Computed values

| Crystal | Space group | Case | Theory | Result |
|---|---|---|---|---|
| TaTl<sub>3</sub>S<sub>4</sub> | I-43m, #217 | interstitial S (S<sub>i</sub>) diffusion, path: the easiest | r2SCAN+rVV10 on a learned potential's paths | diffusion barrier 0.47 eV |
| Fe<sub>7</sub>Ge<sub>3</sub> | C2/m, #12 | - | DFT (r2SCAN) | mean atomic volume 12.6 Å³/atom |
| AlGa<sub>4</sub>Cu<sub>3</sub>Sr<sub>2</sub> | P-4m2, #115 | - | DFT (r2SCAN) | mean atomic volume 19.2 Å³/atom |
| LaV3O6 | P21/c | - | r2SCAN+U | largest atomic magnetic moment 1.52 Bohr magnetons; lowest energy among non-FM spin configurations, referenced to FM -10 meV per magnetic atom |